Computed values

hexagonal AsSc2Te in P6_3/mmc; r²SCAN; resistivity at 300 K (a): 18 μΩ cm; resistivity at 300 K (c): 170 μΩ cm
MgMn2SnO6 in R3, at 300 K; r²SCAN+U; frequency below which heat is carried in 100 nm grains (50%): 93 cm-1; frequency below which heat is carried in 100 nm grains (90%): 229 cm-1
monoclinic Ca2MoO6Ta in P2_1/m; r²SCAN+U; nearest neighbours (Ta–O): 1.97 Å; nearest neighbours (Mo–O): 2.07 Å; nearest neighbours (Ca–O): 2.26 Å
triclinic Cl6CrK2Pb in P-1; r²SCAN+U+rVV10; electron density of states mass: 6.7 m_e; effective density of conduction states at 300 K: 4.4e+20 per cm³; distance to the next conduction band of its spin: 1.29 eV; hole mass: 4.1 m_e; hole density of states mass: 4.0 m_e; effective density of valence states at 300 K: 2e+20 per cm³
indium monoselenide (0001) (P6_3/mmc)/barium metasilicate (001) stack; r²SCAN+rVV10; work of separation: 0.280 J/m²; shortest distance across: 3.20 Å; interface dipole: 0.439 eV
monoclinic F5MgTi in C2/c; r²SCAN+U; Curie Weiss temperature: -1.1 K
orthorhombic Zn5Zr3 in Cmmm; r²SCAN; volume: 17.4 Å³ per atom
triclinic CoPtSc3 in P-1; r²SCAN; formation energy: -0.63 eV per atom
Ti6CrFe5 in Immm; r²SCAN; resistivity times mean free path along worst axis: 14.7 ×10⁻¹⁶ Ω m²; spin polarisation of current: 29 %
Fr2BrCl7 in I4/mmm; HSE; theoretical least direct gap: 2.90 eV; theoretical band gap with spin-orbit coupling: 2.84 eV; theoretical least direct gap with spin-orbit coupling: 2.84 eV
YRh3B2 in P6/mmm; r²SCAN; bulk modulus: 225 GPa
AgMg2GaS4 in I-42m, Mg on Ga's site, in the growth that favours it most; r²SCAN with HSE06 band edges (remark: further charges may be stable); formation energy with Fermi level in mid gap: 0.39 eV
cubic antiperovskite Ca3NP; r²SCAN; highest polar longitudinal frequency: 498 cm-1
triclinic NbH10C4OS2Cl3 in P1; r²SCAN+rVV10; field gradient Vzz (Nb): -9.27 ×10²¹ V/m²; field gradient's asymmetry (Nb): 0.53; quadrupole coupling size (Nb): 71.7 MHz; highest NQR line (Nb): 11.7 MHz; field gradient Vzz (O): -5.14 ×10²¹ V/m²; field gradient's asymmetry (O): 0.31
PbTiOF4 in Pbcm; r²SCAN+rVV10; electrons per atom (filled shells, O 2p): 4.8; band centre from the valence band top (filled shells, O 2p): -1.53 eV; electrons per atom (filled shells, F 2p): 5.6; band centre from the valence band top (filled shells, F 2p): -2.53 eV
monoclinic BaBr6K3Rb2 in C2/m; r²SCAN+rVV10; interband ε2 (3 eV): 0.13; interband ε2 (5 eV): 0.04